First-principles data

Compound	Symmetry	Theory	Lowest q = 0 optical phonon frequency ν_opt (minus sign if imaginary) [cm⁻¹]
tetragonal CuRuTa2	I4/mmm	PET-OMAD-S (machine-learned potential)	99.46
hexagonal TaWTiC	P-6m2	PET-OMAD-S (machine-learned potential)	-41.79